DFT results

When the neutral Y vacancy in YGaAl2N4 (space group P-42m) (vs. pure elements, 32 atoms/cell) is calculated with SevenNet-0 (machine-learned potential), the defect formation enthalpy ΔHf is 7.45 eV.